Calculations on Pb2SiGe2C in P3m1 with DFT (PBEsol) yield a volume of the unit cell of 140.8 Å³ and a number of atoms in the cell of 6.
Calculations on Al1 In2 Sb3 in Cm with PET-OMAD-S (machine-learned potential) yield a unit cell volume of 305.1 Å³ and a number of formula units Z of 2.
With r2SCAN meta-GGA, we obtain for LiSbF6 in R-3 a cell volume V (hexagonal axes) of 305.3 Å³ and a number of atoms in the cell of 24.
With DFT (PBE), we obtain for hcp hafnium in P6_3/mmc a conventional cell volume (2 atoms) of 45.65 Å³ and a volume per atom of 22.82 Å³.
With r2SCAN meta-GGA, we obtain for KGaTe2 in C2/m a volume of the unit cell of 249.5 Å³ and a number of atoms in the cell of 8.
Calculations on As2 Ga3 N1 in I-4m2 with r2SCAN meta-GGA yield a volume of the unit cell (12 atoms) of 220.9 Å³ and a volume per atom of 18.41 Å³.
Calculations on Sc2InC in R-3m with HSE06 hybrid DFT yield a cell volume V (hexagonal axes, 12 atoms) of 222.5 Å³.
Calculations on HfSiO4 in Cmmm with DFT (PBEsol) yield a unit cell volume of 121.2 Å³, a number of formula units Z of 2 and a volume per atom of 10.10 Å³.
Calculations on magnesium niobate (MgNb2O6) in C2/m with r2SCAN meta-GGA yield a volume of the conventional unit cell (18 atoms) of 223.1 Å³ and a volume per atom of 12.39 Å³.
Calculations on Au2 Mn1 Pt9 in P4/mmm with PET-OMat-S (machine-learned potential) yield a cell volume (12 atoms) of 189.6 Å³.
With r2SCAN meta-GGA, we obtain for Ga1 S4 V2 in Fd-3m (remark: not the ground state) a conventional cell volume (Z = 8) of 1032 Å³.
With MACE-MPA-0 (machine-learned potential), we obtain for ZrGeO4 in I-4m2 a volume of the unit cell (Z = 2) of 155.6 Å³ and a volume per atom of 12.97 Å³.
With r2SCAN meta-GGA, we obtain for NbRh3 in P63/mmc a volume of the conventional unit cell of 115.6 Å³ and a number of formula units Z of 2.
With r2SCAN meta-GGA, we obtain for H6 La1 Os1 in R-3m a unit cell volume (hexagonal axes, 24 atoms) of 235.2 Å³.
With r2SCAN meta-GGA, we obtain for Dy3Fe2B10 in P2/m a volume of the conventional unit cell of 152.4 Å³ and a number of atoms in the cell of 15.
With DFT (PBEsol), we obtain for Ba4PbBr10 in I4/m a unit cell volume of 1077 Å³, a number of formula units Z of 2 and a volume per atom of 35.89 Å³.
With r²SCAN+rVV10, we obtain for YCr(BO3)2 in R-3 a cell volume (hexagonal axes, Z = 3) of 303.0 Å³.
Calculations on Ca2 H4 Pt1 in I4/mmm with r2SCAN meta-GGA yield a volume of the conventional unit cell (Z = 2) of 169.9 Å³ and a volume per atom of 12.14 Å³.
Calculations on Ag1 K2 Li1 O2 in I4/mmm with r2SCAN meta-GGA yield a unit-cell volume (Z = 2) of 234.4 Å³.
Calculations on body-centered cubic molybdenum with revTPSS yield a volume of the unit cell of 31.07 Å³, a number of atoms in the cell of 2 and a volume per atom of 15.54 Å³.
Calculations on Ge2 Ir1 Ni3 Si2 in Pm with DFT (PBEsol) yield a unit-cell volume of 105.0 Å³, a number of formula units Z of 1 and a volume per atom of 13.13 Å³.
Calculations on DyMgAg in P-62m with r2SCAN meta-GGA yield a unit cell volume of 208.8 Å³ and a number of atoms in the cell of 9.
With PET-OMat-S (machine-learned potential), we obtain for Cr1 Fe3 Zr2 in R-3m (remark: not the ground state) a unit cell volume (hexagonal axes) of 255.7 Å³, a number of atoms in the cell of 18 and a volume per atom of 14.21 Å³.
Calculations on Ag2 Be1 Se4 Ti1 in I-4 with CAM-B3LYP yield a unit cell volume (16 atoms) of 381.3 Å³.
With r2SCAN meta-GGA, we obtain for MnFe3Co2 in P-3m1 a conventional cell volume of 70.20 Å³ and a number of formula units Z of 1.
With r2SCAN meta-GGA, we obtain for Ga9 Rh4 Sc11 in Cmmm a cell volume (48 atoms) of 874.1 Å³.
Calculations on BaZrF6 in Cmme with r2SCAN meta-GGA yield a cell volume V of 480.0 Å³ and a number of atoms in the cell of 32.
Calculations on N6 Nb1 Ti5 in P-3m1 with r2SCAN meta-GGA yield a cell volume V (Z = 1) of 116.3 Å³ and a volume per atom of 9.688 Å³.
Calculations on La8 S1 Si3 Te4 in R-3m with r²SCAN+rVV10 yield a volume of the conventional unit cell (hexagonal axes, 48 atoms) of 1517 Å³.
With DFT (PBEsol), we obtain for Al3 Ga2 In1 N6 in P3m1 a unit cell volume of 138.7 Å³, a number of atoms in the cell of 12 and a volume per atom of 11.56 Å³.
Calculations on Ce2Pt4ZnAl3 in P-4m2 with PET-OMat-S (machine-learned potential) yield a volume of the unit cell of 190.0 Å³ and a number of atoms in the cell of 10.
Calculations on Mn3 Nb5 in P4/mmm with PET-OMat-S (machine-learned potential) yield a cell volume (8 atoms) of 124.2 Å³.